DFT results

1. hexagonal PtIn [P6_3/mmc, No. 194]: r2SCAN volume of the unit cell 81.32 Å³, number of formula units Z 2
2. triclinic KAl2Br8 [P-1, No. 2]: r²SCAN+rVV10 unit cell volume (Z = 1) 372.9 Å³
3. tetragonal cobalt disilicide [P4/mmm, No. 123]: WC cell volume 37.24 Å³, number of atoms in the cell 3
4. corundum-type indium(III) oxide [R-3c, No. 167]: MACE-MPA-0 (machine-learned potential) unit cell volume (hexagonal axes) 397.1 Å³, number of formula units Z 6, volume per atom 13.24 Å³
5. monoclinic Li2Ni2TiO5 [C2/c, No. 15]: r²SCAN+U volume of the conventional unit cell (Z = 4) 350.4 Å³, volume per atom 8.760 Å³
6. monoclinic Ga3N2Sb [Cm, No. 8]: SevenNet-0 (machine-learned potential) (remark: doubtful: it relaxed to a cell whose proportions differ from the given one's by over 8%) volume of the conventional unit cell 412.7 Å³, number of atoms in the cell 24
7. perovskite NaOsO3: r2SCAN unit cell volume (20 atoms) 216.0 Å³, volume per atom 10.80 Å³
8. YPdAl5 [P4/mmm]: r²SCAN+rVV10 unit cell volume (7 atoms) 126.7 Å³
9. RbAg3Te2 [P-3m1]: optPBE-vdW (remark: doubtful: it relaxed to a cell whose proportions differ from the given one's by over 8%) unit-cell volume 219.9 Å³, number of formula units Z 1
10. orthorhombic HfNbN [Pmn2_1, No. 31]: PBEsol cell volume (6 atoms) 84.01 Å³
11. CoIr3Ge2 [P3m1]: PET-OMat-S (machine-learned potential) cell volume V 173.9 Å³, number of formula units Z 2
12. tetragonal KBiPb2O6 [I-42m, No. 121]: PBEsol cell volume V 294.8 Å³, number of formula units Z 2
13. monoclinic Y3Pd2Cd4 [C2/m, No. 12]: PET-OMAD-S (machine-learned potential) (remark: doubtful: it relaxed to a cell whose proportions differ from the given one's by over 8%) unit cell volume 396.2 Å³, number of atoms in the cell 18, volume per atom 22.01 Å³
14. Hf3S4Se2 [P-3m1]: PBE+D3(BJ) unit cell volume (Z = 1) 201.6 Å³
15. indium nitride: vdW-DF3-opt1 conventional cell volume (4 atoms) 62.20 Å³, volume per atom 15.55 Å³
16. rhombohedral InGaN2 [R-3m, No. 166]: PBEsol unit cell volume (hexagonal axes) 131.9 Å³, number of formula units Z 3
17. rhombohedral AcAlF6 [R-3m, No. 166]: HSE06 volume of the unit cell (hexagonal axes) 295.2 Å³, number of atoms in the cell 24
18. tetragonal AgCoAl [I4mm, No. 107]: MACE-MPA-0 (machine-learned potential) cell volume V (Z = 2) 84.30 Å³, volume per atom 14.05 Å³
19. TiSi2O6 [C2]: PBEsol unit-cell volume 265.5 Å³, number of atoms in the cell 18
20. TaAlCu4 [F-43m]: PBEsol unit-cell volume 310.7 Å³, number of formula units Z 4, volume per atom 12.95 Å³
21. cubic MgPd2Sn [Fm-3m, No. 225]: PBEsol volume of the unit cell (16 atoms) 263.3 Å³
22. Ca2SiSe4 [Pnma]: r2SCAN unit cell volume (28 atoms) 794.6 Å³
23. ZrMoN2 [P-6m2]: PBE unit cell volume (Z = 1) 44.17 Å³
24. cubic Cd4SnSiO8 [F-43m, No. 216]: MACE-MPA-0 (machine-learned potential) cell volume V (56 atoms) 743.9 Å³, volume per atom 13.28 Å³
25. tetragonal sodium tetrachlorozincate [I-42m, No. 121]: r²SCAN+rVV10 unit-cell volume 399.3 Å³, number of formula units Z 2
26. trigonal WTa2 [P-3m1, No. 164]: SevenNet-0 (machine-learned potential) conventional cell volume (3 atoms) 52.63 Å³
27. monoclinic La6Ge2SeS3 [C2, No. 5]: PET-OMAD-S (machine-learned potential) conventional cell volume 646.8 Å³, number of formula units Z 2
28. tetragonal Cs4FeCr3O8 [P-4, No. 81]: r²SCAN+U unit cell volume (Z = 1) 296.6 Å³
29. ZnGaON [Pmc21]: r2SCAN volume of the conventional unit cell 93.52 Å³, number of atoms in the cell 8
30. tetragonal MnPtNi6 [P4/mmm, No. 123]: PBE unit cell volume 94.49 Å³, number of atoms in the cell 8
31. CaCoO2 [P4/mmm]: SevenNet-l3i5 (machine-learned potential) conventional cell volume (4 atoms) 48.87 Å³
32. trigonal LaSiTe3 [P-31m, No. 162]: HSE06+D3 unit-cell volume (10 atoms) 372.4 Å³